DFT results

Q: What does r²SCAN give for ordered BeTe0.75Se0.25 (P-4m2, No. 115) (evaluated at temperature T = 600 K)?
A: The frequency at which the normalised accumulated lattice thermal conductivity for 100 nm crystallites reaches 50% is 91 cm^-1 and the frequency at which the normalised accumulated lattice thermal conductivity for 100 nm crystallites reaches 90% is 140 cm^-1.